Computed values

Within WC, CuPbSeF (P4/nmm, tetragonal) is found to have a calculated energy band gap of 0.83 eV.
Within DFT-LDA, nickelphosphide (Ni3P) (uniaxial [001] strain of +2.4%) is found to have a calculated energy band gap of 0.00 eV. When unstrained Ni3P (I-4) is measured, the band gap is 0 eV (a metal, no gap).
Within GGA-PBEsol, BiCaO2I (Cmcm, orthorhombic) is found to have a calculated energy band gap of 2.79 eV.
PtNiCaSi2 (I-4m2, tetragonal) was studied in r²SCAN, where its calculated energy band gap equals 0.00 eV.
Within HSE, Rb3Eu(PO4)2 (P-3m1) is found to have a calculated energy band gap of 2.89 eV.
ZrTeS2 (Pm, monoclinic) (biaxially strained by +1% in the (001) plane) was studied in HSE06+D3(BJ), where its calculated energy band gap equals 0.65 eV.
Within HSE06@PBE, KO3I (P21/m, monoclinic) is found to have a calculated energy band gap of 4.07 eV. In experiments on KO3I (P1), the optical gap is 4.02 eV (single crystal, 298 K, optical absorption edge).
Within HISS+SOC, V2SnO6 (C2/c, monoclinic) is found to have a calculated energy band gap of 1.49 eV.
CoPS3 (C2/m, monoclinic) was studied in MS2, where its calculated energy band gap equals 0.66 eV.
Within DD-r2SCANH, RbBaSrO6Br (R3m) (on the lattice of RbBaSrO6I) is found to have a calculated energy band gap of 4.30 eV.
Within HSE, Zn3TeO6 (C2/c, monoclinic) is found to have a calculated energy band gap of 3.22 eV.
Within GW (G₀W₀@HSE06), AlScCu2Cl8 (C2, monoclinic) is found to have a calculated energy band gap of 5.44 eV.
Ge2P2S6 (Pc, monoclinic) was studied in HSE, where its calculated energy band gap equals 2.89 eV.
Within HSE, Ce2TlNaTe4 (P2/m, monoclinic) is found to have a calculated energy band gap of 1.36 eV.
ZnBeO2 (I-42d, tetragonal) (biaxially strained by +1.5% in the (100) plane, cell otherwise fixed) was studied in GGA-PBEsol, where its calculated energy band gap equals 2.63 eV.
Cu5Se2S2 (Cm, monoclinic) was studied in r²SCAN, where its calculated energy band gap equals 0.00 eV.
Ca3Nb2O8 (R-3m) was studied in HSE, where its calculated energy band gap equals 5.79 eV.
Within HSE, C14H28N2O12Zn (P-1, triclinic) is found to have a calculated energy band gap of 4.20 eV.
Within HSE06+D3(BJ), SbPS3 (Pmn21, orthorhombic) is found to have a calculated energy band gap of 1.32 eV.
Within HSE, Tl2S3 (Cmc21) is found to have a calculated energy band gap of 1.27 eV.
UPb2AgS5 (Cmc21, orthorhombic) was studied in HSE, where its calculated energy band gap equals 1.55 eV.
Within DD-RSH-CAM, AlGaSe3 (Cmc21, orthorhombic) (uniaxial [001] strain of +2%) is found to have a calculated energy band gap of 1.98 eV.
HfSiO4 (F-43m, cubic) (uniaxial strain ∥ [110]: +2.4%, transverse dimensions constant) was studied in GW (G₀W₀@PBE), where its calculated energy band gap equals 6.98 eV. Experiment gives unstrained HfSiO4 (amorphous) a band gap of 6.0 eV.
Within HSE, In3GaBi4 (I-42m) is found to have a calculated energy band gap of 0.00 eV.
AgPd3ZrHf (Imm2, orthorhombic) was studied in HSE, where its calculated energy band gap equals 0.00 eV.
Within HSE, NbLiO2 (R3m, rhombohedral) is found to have a calculated energy band gap of 2.45 eV.
NpGeI6 (C2/m) was studied in r2SCAN+rVV10, where its calculated energy band gap equals 0.76 eV.
Si19C4 (I-43m, cubic) was studied in HSE, where its calculated energy band gap equals 0.00 eV.
AuPS2 (Pm, monoclinic) was studied in PBE0, where its calculated energy band gap equals 2.12 eV.
Sc4SbS2 (Cmcm, orthorhombic) was studied in HSE, where its calculated energy band gap equals 0.00 eV.
YCmSe3 (Cmcm, orthorhombic) was studied in HSE, where its calculated energy band gap equals 1.20 eV.
Within GGA-PBEsol, Fe3Co3Ni (I4mm) is found to have a calculated energy band gap of 0.00 eV.